compound; symmetry; method; result
Cr8P5; #38; r2SCAN; "elastic modulus c11 168 GPa; elastic modulus c12 51.5 GPa; elastic modulus c13 51.4 GPa; elastic modulus c22 162 GPa; elastic modulus c23 35.8 GPa; elastic modulus c33 172 GPa"
Ir2SnP; #14; r2SCAN; "elastic modulus c11 267 GPa; elastic modulus c12 78.7 GPa; elastic modulus c13 88.1 GPa; elastic modulus c22 136 GPa; elastic modulus c23 46.8 GPa; elastic modulus c33 299 GPa"
Sc2FeC2; C2/m; r2SCAN; "elastic modulus c44 41.1 GPa; elastic modulus c55 78.6 GPa; elastic modulus c66 66.7 GPa; elastic modulus c15 11.1 GPa; elastic modulus c25 -12.8 GPa; elastic modulus c35 18.9 GPa"
PtZnGa2; #63; r2SCAN; "elastic modulus c44 8.9 GPa; elastic modulus c55 70.6 GPa; elastic modulus c66 39.8 GPa"
Sr2MgBi2; Cmc21; r2SCAN+rVV10 and r2SCAN; "elastic modulus c44 15.6 GPa; elastic modulus c55 27.0 GPa; elastic modulus c66 30.4 GPa"
Mn2FeSn; #44; r2SCAN; "elastic modulus c44 74.8 GPa; elastic modulus c55 71.0 GPa; elastic modulus c66 85.4 GPa"
olivine-type NaTbGeO4; -; r2SCAN; "elastic modulus c11 164 GPa; elastic modulus c12 64.5 GPa; elastic modulus c13 69.3 GPa; elastic modulus c22 154 GPa; elastic modulus c23 59.3 GPa; elastic modulus c33 161 GPa"
Y2Fe2Rh2IrB4; #69; r2SCAN; "elastic modulus c44 103 GPa; elastic modulus c55 104 GPa; elastic modulus c66 101 GPa"
Ba3AgZn3; #12; r2SCAN; elastic modulus c46 -0.1 GPa
ScNbCo4; F-43m; r2SCAN; "elastic modulus c11 237 GPa; elastic modulus c12 138 GPa; elastic modulus c44 85.1 GPa"
CaLa2Ru6P6; #71; r2SCAN; "elastic modulus c44 43.8 GPa; elastic modulus c55 140 GPa; elastic modulus c66 49.8 GPa"
BaSeS3; #62; r2SCAN+rVV10; "elastic modulus c44 20.6 GPa; elastic modulus c55 23.3 GPa; elastic modulus c66 15.1 GPa"
TiIrGe; Pnma; r2SCAN; "elastic modulus c11 276 GPa; elastic modulus c12 141 GPa; elastic modulus c13 135 GPa; elastic modulus c22 303 GPa; elastic modulus c23 183 GPa; elastic modulus c33 373 GPa"
SrIn(BF4)F2; #1; r2SCAN+rVV10; "elastic modulus c11 42.9 GPa; elastic modulus c12 11.4 GPa; elastic modulus c13 11.7 GPa; elastic modulus c22 38.0 GPa; elastic modulus c23 12.0 GPa; elastic modulus c33 18.1 GPa"
CaY2Ag3In3; Amm2; r2SCAN; "elastic modulus c11 65.1 GPa; elastic modulus c12 65.7 GPa; elastic modulus c13 60.8 GPa; elastic modulus c22 110 GPa; elastic modulus c23 39.6 GPa; elastic modulus c33 113 GPa"
Nb2CP MAX phase; -; r2SCAN; "elastic modulus c11 383 GPa; elastic modulus c12 119 GPa; elastic modulus c13 172 GPa; elastic modulus c33 416 GPa; elastic modulus c44 193 GPa"
Pr4C2Cl5; #71; r2SCAN; "elastic modulus c44 9.6 GPa; elastic modulus c55 21.7 GPa; elastic modulus c66 31.4 GPa"
AuNbS3; #63; r2SCAN; "elastic modulus c44 58.9 GPa; elastic modulus c55 53.9 GPa; elastic modulus c66 15.9 GPa"
YCo3O6; #12; r2SCAN+U; "elastic modulus c11 359 GPa; elastic modulus c12 96.0 GPa; elastic modulus c13 89.5 GPa; elastic modulus c22 367 GPa; elastic modulus c23 93.5 GPa; elastic modulus c33 267 GPa"
Ca3Ni2Sn3; C2/m; r2SCAN; "elastic modulus c11 77.8 GPa; elastic modulus c12 55.3 GPa; elastic modulus c13 17.3 GPa; elastic modulus c22 109 GPa; elastic modulus c23 36.7 GPa; elastic modulus c33 74.0 GPa"
Mg3RhCu2; P-3m1; r2SCAN; "elastic modulus c11 169 GPa; elastic modulus c12 63.7 GPa; elastic modulus c13 45.5 GPa; elastic modulus c33 179 GPa; elastic modulus c44 30.6 GPa; elastic modulus c14 27.0 GPa"
CaSb2S4; #5; r2SCAN+rVV10; "elastic modulus c11 55.5 GPa; elastic modulus c12 8.7 GPa; elastic modulus c13 27.8 GPa; elastic modulus c22 48.7 GPa; elastic modulus c23 16.1 GPa; elastic modulus c33 66.3 GPa"
ZnSe; #160; r2SCAN; "elastic modulus c11 108 GPa; elastic modulus c12 48.7 GPa; elastic modulus c13 37.3 GPa; elastic modulus c33 122 GPa; elastic modulus c44 25.7 GPa; elastic modulus c14 -3.5 GPa"
RbPuP2S7; P21/c; r2SCAN; "elastic modulus c44 13.3 GPa; elastic modulus c55 11.9 GPa; elastic modulus c66 7.3 GPa; elastic modulus c15 -0.8 GPa; elastic modulus c25 1.4 GPa; elastic modulus c35 -2.4 GPa"